Computed values

| Crystal | Symmetry | Functional | Result |
|---|---|---|---|
| tetragonal Ba₂Ta₅O₉ | P4/mmm, tetragonal | DFT-r2SCAN | conventional cell volume (16 atoms) 212.3 Å³; volume per atom 13.27 Å³ |
| orthorhombic Zr₃B₄ | Immm, orthorhombic | PET-OMAD-S (machine-learned potential) | unit cell volume (14 atoms) 165.1 Å³ |
| tetragonal Mg₂PtAg | P4/mmm, tetragonal | DFT-r2SCAN | unit cell volume (4 atoms) 66.88 Å³ |
| tetragonal PdCuAsO | P4/nmm, tetragonal | DFT-r2SCAN | unit cell volume 132.1 Å³; number of atoms in the cell 8; volume per atom 16.51 Å³ |
| tetragonal LuMgSn₂ | P4/nmm, tetragonal | DFT-r2SCAN | volume of the conventional unit cell (Z = 2) 192.6 Å³ |
| orthorhombic LiInS₂ | - | DFT-r2SCAN | cell volume V (16 atoms) 366.4 Å³ |
| tetragonal ZrZn₂Ga | P4/mmm, tetragonal | DFT-PBE | unit-cell volume (Z = 1) 67.40 Å³ |
| hexagonal LaPt₅ | P6/mmm, hexagonal | MACE-MPA-0 (machine-learned potential) | cell volume V (Z = 1) 114.5 Å³ |